Simulation summary

Within r²SCAN, Ge5 Ir3 Nd2 in Ibam, orthorhombic (remark: metallic, and in good metals electrons carry most of the heat) is found to have a bulk over shear modulus of 2.25, a longitudinal sound speed of 4.62 km/s, a transverse sound speed of 2.44 km/s, a mean sound speed of 2.73 km/s, a Debye temperature of 307 K and a minimum lattice thermal conductivity of 0.76 W/(m K).
Cu2 In2 La1 in I4/mmm, tetragonal was studied in r²SCAN (remark: metallic, and in good metals electrons carry most of the heat), where its bulk over shear modulus equals 2.26, its longitudinal sound speed equals 4.07 km/s, its transverse sound speed equals 2.14 km/s, its mean sound speed equals 2.40 km/s, its Debye temperature equals 257 K and its minimum lattice thermal conductivity equals 0.60 W/(m K).
TiCuP in Pnma was studied in r²SCAN (remark: metallic, and in good metals electrons carry most of the heat), where its bulk over shear modulus equals 1.95, its longitudinal sound speed equals 6.82 km/s, its transverse sound speed equals 3.77 km/s, its mean sound speed equals 4.20 km/s, its Debye temperature equals 531 K and its minimum lattice thermal conductivity equals 1.4 W/(m K).
Ca1 Cu1 Ge1 in Pnma, orthorhombic was studied in r²SCAN (remark: metallic, and in good metals electrons carry most of the heat), where its bulk over shear modulus equals 1.50, its longitudinal sound speed equals 5.03 km/s, its transverse sound speed equals 2.99 km/s, its mean sound speed equals 3.31 km/s, its Debye temperature equals 369 K and its minimum lattice thermal conductivity equals 0.86 W/(m K).
Within r²SCAN, Ca5 P12 Rh19 in P-62m, hexagonal (remark: metallic, and in good metals electrons carry most of the heat) is found to have a bulk over shear modulus of 2.58, a longitudinal sound speed of 5.99 km/s, a transverse sound speed of 3.03 km/s, a mean sound speed of 3.39 km/s, a Debye temperature of 411 K and a minimum lattice thermal conductivity of 1.1 W/(m K).
NiFe2V3(PO4)6 in P1 was studied in r²SCAN+U, where its bulk over shear modulus equals 3.02, its longitudinal sound speed equals 7.67 km/s, its transverse sound speed equals 3.68 km/s, its mean sound speed equals 4.14 km/s, its Debye temperature equals 539 K and its minimum lattice thermal conductivity equals 1.6 W/(m K).
As3 Ca1 Pd4 in P4/mmm, tetragonal was studied in r²SCAN (remark: metallic, and in good metals electrons carry most of the heat), where its bulk over shear modulus equals 3.80, its longitudinal sound speed equals 4.38 km/s, its transverse sound speed equals 1.93 km/s, its mean sound speed equals 2.18 km/s, its Debye temperature equals 247 K and its minimum lattice thermal conductivity equals 0.66 W/(m K).
Within r²SCAN+rVV10, Cu1 O3 Se1 in P21/m, monoclinic is found to have a bulk over shear modulus of 1.87, a longitudinal sound speed of 3.23 km/s, a transverse sound speed of 1.81 km/s, a mean sound speed of 2.01 km/s, a Debye temperature of 250 K and a minimum lattice thermal conductivity of 0.66 W/(m K).
Within r²SCAN, Cr5 S2 Se6 in P-3m1, trigonal (remark: metallic, and in good metals electrons carry most of the heat) is found to have a bulk over shear modulus of 1.53, a longitudinal sound speed of 4.54 km/s, a transverse sound speed of 2.69 km/s, a mean sound speed of 2.98 km/s, a Debye temperature of 327 K and a minimum lattice thermal conductivity of 0.75 W/(m K).
Within r²SCAN, Ge1 Pt4 Si3 Sr2 in P-4m2, tetragonal (remark: metallic, and in good metals electrons carry most of the heat) is found to have a bulk over shear modulus of 3.00, a longitudinal sound speed of 4.26 km/s, a transverse sound speed of 2.05 km/s, a mean sound speed of 2.30 km/s, a Debye temperature of 258 K and a minimum lattice thermal conductivity of 0.66 W/(m K).
Within r²SCAN, Ba1 Rh3 Sn2 in P6/mmm, hexagonal (remark: metallic, and in good metals electrons carry most of the heat) is found to have a bulk over shear modulus of 1.86, a longitudinal sound speed of 4.67 km/s, a transverse sound speed of 2.61 km/s, a mean sound speed of 2.91 km/s, a Debye temperature of 313 K and a minimum lattice thermal conductivity of 0.72 W/(m K).
Lu1 O3 Y1 in P63/mmc, hexagonal was studied in r²SCAN, where its bulk over shear modulus equals 2.27, its longitudinal sound speed equals 5.85 km/s, its transverse sound speed equals 3.08 km/s, its mean sound speed equals 3.44 km/s, its Debye temperature equals 419 K and its minimum lattice thermal conductivity equals 1.1 W/(m K).
Within r²SCAN, CrPd5Cu4 in P4/mmm (remark: metallic, and in good metals electrons carry most of the heat) is found to have a bulk over shear modulus of 3.53, a longitudinal sound speed of 4.73 km/s, a transverse sound speed of 2.14 km/s, a mean sound speed of 2.42 km/s, a Debye temperature of 302 K and a minimum lattice thermal conductivity of 0.88 W/(m K).
Within r²SCAN, Ca2 Ge1 Pd4 Sb3 in P-4m2, tetragonal (remark: metallic, and in good metals electrons carry most of the heat) is found to have a bulk over shear modulus of 6.26, a longitudinal sound speed of 3.83 km/s, a transverse sound speed of 1.39 km/s, a mean sound speed of 1.58 km/s, a Debye temperature of 169 K and a minimum lattice thermal conductivity of 0.47 W/(m K).
Ba1 Ca1 Co1 N2 in C2/m, monoclinic was studied in r²SCAN, where its bulk over shear modulus equals 2.32, its longitudinal sound speed equals 4.45 km/s, its transverse sound speed equals 2.33 km/s, its mean sound speed equals 2.60 km/s, its Debye temperature equals 290 K and its minimum lattice thermal conductivity equals 0.71 W/(m K).
Within r²SCAN, Ga1 Nb1 Zn1 in Amm2, orthorhombic (remark: metallic, and in good metals electrons carry most of the heat) is found to have a bulk over shear modulus of 1.58, a longitudinal sound speed of 5.90 km/s, a transverse sound speed of 3.46 km/s, a mean sound speed of 3.83 km/s, a Debye temperature of 463 K and a minimum lattice thermal conductivity of 1.2 W/(m K).